Computed values

[r²SCAN] Y6MnSn2 intermetallic in P-62m: E_f = -0.51 eV per atom
[r2SCAN+rVV10] TaNb2VTe8 (tantalum niobium vanadium telluride) in C2/m: E_f = -0.48 eV per atom
[LDA] Y2Hf2Ir3 in R-3m (remark: doubtful: it includes the strain energy of another functional's geometry): E_f = -0.87 eV per atom
[PBE] MoF5 in C2/m (remark: it relaxed far from the starting structure): E_f = -2.49 eV per atom; vs experimental value: formation enthalpy = -1387.4 kJ/mol, or -2.3966 eV/atom (monoclinic, 298 K)
[PBEsol] Hf4BN3 in Pm-3m: E_f = -1.63 eV per atom
[HSE06] Ca7Bi2TeI6 in P-31m: E_f = -1.56 eV per atom
[r²SCAN] Ti4W2Al3C3 in C2/c: E_f = -0.64 eV per atom
[PBEsol] Al5P3Se3 in Pmm2: E_f = -0.68 eV per atom
[r²SCAN] Cs3Tl2Pb4 intermetallic in Immm: E_f = -0.26 eV per atom
[RPA@r2SCAN] CrP2 (chromium diphosphide) in P-6m2: E_f = -0.35 eV per atom
[r²SCAN] Ba4PtGa4 in P42/nmc: E_f = -0.56 eV per atom
[r²SCAN] NaSb3O4I2 in Amm2: E_f = -1.25 eV per atom
[r²SCAN] Nb2Ge in P4/nmm: E_f = -0.43 eV per atom
[r²SCAN] ZrMn6Si6 (zirconium manganese silicide) in P6/mmm: E_f = -0.44 eV per atom
[r2SCAN+rVV10] MgTiN2 (magnesium titanium nitride) in R-3m: E_f = -1.65 eV per atom
[r²SCAN] YGaN2 (yttrium gallium nitride) in I-42d: E_f = -1.06 eV per atom